First-principles data

When the (001) face of Ni2SnAs (Pmmn, #59) (19.5-Å-thick slab) is calculated with GGA-PBEsol, the surface energy is 1.19 J/m2. We ran r2SCAN+rVV10 and r2SCAN on BaLaCuTe2Se (Cmcm) and found that its strongest infrared line is 123 cm-1, its strongest infrared line's intensity is 327 km/mol, its total infrared intensity is 1059 km/mol and its highest polar longitudinal frequency is 205 cm-1. When Zr3W2 (I4/mmm, #139) (ε_[001] = -0.8%, uniaxial) is calculated with MACE-MPA-0 (machine-learned potential), the volume is 19.9 Å³/atom. When CoF2 (Pbcn, #60) is calculated with r2SCAN+U, the density is 4.64 g/cm³ and the energy above competing phases is 14 meV/atom. In experiments on CoF2 (P42/mnm), the density is 4.46 g/cm³ (298 K). When Pb2CdSnSe4 (P2/m, #10) is calculated with r²SCAN, the lowest optical phonon at the zone centre (negative if imaginary) is 27.03 cm⁻¹. We ran HSE on C11H15CrN2O10 (C2/c) and found that its computed band gap is 3.59 eV. We ran r²SCAN on FeCu5Au6 (Immm) and found that its electrons per atom (filled shells, Fe 3d) is 6.6, its band centre from the Fermi level (filled shells, Fe 3d) is -3.30 eV, its electrons per atom (filled shells, Cu 3d) is 9.8, its band centre from the Fermi level (filled shells, Cu 3d) is -2.54 eV, its electrons per atom (filled shells, Au 5d) is 9.7 and its band centre from the Fermi level (filled shells, Au 5d) is -4.85 eV. We ran r2SCAN+rVV10 with HSE06 band edges on a missing Te atom (V_Te) in BaSc2Te4 (Pnma, #62) (direct coordinates 0.38 0.25 0.53, Wyckoff symbol 4c) (remark: further charges may be stable) and found that its transition level above valence band (+2/+1) is 0.95 eV, its transition level below conduction band (+2/+1) is 0.08 eV, its transition level above valence band (+1/0) is 1.02 eV and its transition level below conduction band (+1/0) is 0.02 eV. We ran r²SCAN on La3IrAg (P-1, #2) and found that its volume is 29.6 Å³/atom. When Ag2Au (I4/mmm, #139) (+3% (001) biaxial strain) is calculated with HSE, the computed band gap is 0.00 eV. We ran r²SCAN on AlCrRhO6 (P42nm) and found that its site moments (Cr) is 1.51 μB and its site moments (Rh) is -0.61 μB. We ran r2SCAN+rVV10 on 237Np Mössbauer spectroscopy of Rb2ScNpTe4 (P2/m, #10) and found that its isomer shift against NpAl2 (Np) is 23 mm/s. We ran r2SCAN+rVV10 shifted to the HSE06 gap on RbFe2Te3 (Cmcm) and found that its computed onset above band gap is 0.16 eV, its onset of direct absorption at 10 per μm is 1.77 eV, its direct absorption at 589 nm is 31 per μm and its efficiency of an ideal solar cell 0.5 μm thick by direct absorption is 27.8 %. When FrReBr6 (C2/c, #15) is calculated with r2SCAN+rVV10, the nearest neighbours (Re–Br) is 2.48 Å and the nearest neighbours (Fr–Br) is 3.70 Å. We ran r²SCAN on rhombohedral LaOF (R-3m) (at 600 K) and found that its cubic forces at classical thermal displacements percent of harmonic is 22, its four phonon percent of heat carrying phonons scattering is 8 and its tunnelling percent of conductivity is 10. We ran r²SCAN on dilute-limit Te incorporation in Mo2N (I41/amd, #141) (remark: it replaces Mo) and found that its heat of solution at saturation is 3.89 eV and its change of volume is 11.3 Å³ per solute atom.